First-principles data

At the rVV10 level, EuZn2P2 (#164) shows a formation energy of -0.73 eV/atom.

According to r²SCAN, La3YRu8P8 (#123) has a real permittivity ε′ at 633 nm of 7.0 and an ε″(633 nm) of 13.

According to r²SCAN + spin-orbit coupling, V2Ni (#136) has a magnetic polarization J (spin only) of 0.11 T.

At the r²SCAN+U level, YNiWO6 (#33) shows a formation energy of -2.39 eV/atom.

According to r²SCAN, Zn3GaO4(112) surface (#121) has an adsorption energy of the undissociated NH3 molecule with the r²SCAN meta-GGA of -1.09 eV.

At the r²SCAN+rVV10 level, YInCl4 (C2/c) shows an electron mass parallel to the b-axis of 1.4 m_e, a me*[001] of 1.7 m_e and a me* (⊥ bc) of 5.0 m_e.

According to r²SCAN, Ti3Fe2Ag (#123) has an average Ti Bader charge of 1.21 e, an average Fe Bader charge of -1.32 e and an average Ag Bader charge of -0.97 e.

According to r²SCAN+rVV10, the (100) surface of K2CuTiO4 (P-4n2) has an E_surf of 0.56 J/m².

At the r²SCAN level, ε-AuSn2 shows a single-crystal elastic constant C11 of 129 GPa, a single-crystal elastic constant C12 of 56.6 GPa, a single-crystal elastic constant C13 of 45.4 GPa, a single-crystal elastic constant C22 of 129 GPa, a single-crystal elastic constant C23 of 42.9 GPa and a single-crystal elastic constant C33 of 76.8 GPa.

According to r²SCAN, Cu7Ag(101) surface (#123) (outermost layer Cu, subsurface Cu, Cu, Cu and Ag) has an E_vac − EF of 4.44 eV.

According to r²SCAN, TaTiPd2 (#99) has a density of states N(E) averaged over approximately EF ± 0.2 eV of 0.435 states/eV per atom and an average Fermi velocity of 4.381 10⁵ m/s.

At the r²SCAN+rVV10 with HSE06 band edges level, the La_Ga defect in La3ZnGaSe7 (#173) shows a charge-state transition level (2-/0) referenced to the VBM of 1.83 eV and a charge-state transition level (2-/0) under the CBM of 0.62 eV.

According to r²SCAN+rVV10 and r²SCAN, HgCN2 (P21/c) has an average LO phonon energy of 28 meV.

According to r²SCAN+U, NaLaNiWO6(001) surface (#11) (outermost layer a half-occupied layer of Na2O2, subsurface WO2) has an outward relaxation of surface O atoms relative to the slab center of 0.02 Å and an outward relaxation of surface Na atoms relative to the slab center of -0.34 Å.

According to MACE-MPA-0 (machine-learned potential), La4SnSe3 (#139) (uniaxial strain ∥ [100]: -0.8%) has a strain-induced change in total energy of 0.857 meV/atom and a σ (uniaxial, tension positive) of -1.148 GPa.

According to r²SCAN, PtSi3As2 (#1) has a powder SHG coefficient of 118 pm/V, a largest second-harmonic generation d coefficient for all-parallel polarisations of 259 pm/V and a Miller δ of 0.021 pm/V.